Computed values

Formula; Symmetry; Method; Result
Ag3PSe4; P-43n, cubic; r2SCAN meta-GGA; "electrons per atom (filled shells, Ag 4d) 9.9; band centre from the valence band top (filled shells, Ag 4d) -3.89 eV; electrons per atom (filled shells, P 3p) 3.0; electrons per atom (filled shells, Se 4p) 4.6; band centre from the valence band top (filled shells, Se 4p) -3.55 eV"
Au2Mg5Ca; Immm, orthorhombic; r2SCAN meta-GGA; "electrons per atom (filled shells, Au 5d) 9.8; band centre from the Fermi level (filled shells, Au 5d) -5.16 eV"